DFT results

orthorhombic Ca-La-Al compound Ca₂LaAl₃ (Cmcm, #63)
functional: DFT-PBE
volume of the unit cell (24 atoms): 681.1 Å³
volume per atom: 28.38 Å³

tetragonal ZrGeO₄ (I4₁/amd, #141)
functional: DFT-HSE06
volume of the unit cell (Z = 4): 281.0 Å³

monoclinic Cu₂InSeS₂ (Cc, #9)
functional: PET-OMAD-S (machine-learned potential)
volume of the unit cell: 488.3 Å³
number of formula units Z: 4

rhombohedral SiGe₃ (R3m, #160)
functional: PET-MAD-S 1.6 (machine-learned potential)
volume of the unit cell (hexagonal axes, 12 atoms): 265.5 Å³

monoclinic titanium vanadium oxide (TiV₃O₈) (C2/m, #12)
functional: SevenNet-l3i5 (machine-learned potential)
volume of the unit cell: 250.2 Å³
number of atoms in the cell: 24

orthorhombic Cu-Pt-Ag compound Cu₃Pt₂Ag₄ (Fmm2, #42)
functional: MACE-MPA-0 (machine-learned potential)
volume of the unit cell: 560.8 Å³
number of atoms in the cell: 36
volume per atom: 15.58 Å³

monoclinic calcium indium iodide (CaIn₂I₄) (C2/m, #12)
functional: r2SCAN+rVV10
volume of the unit cell (14 atoms): 552.2 Å³
volume per atom: 39.44 Å³

CaVF5 (Immm)
functional: DFT-PBEsol
remark: not the ground state; doubtful: it relaxed to a cell whose proportions differ from the given one's by over 8%
volume of the unit cell (Z = 2): 205.5 Å³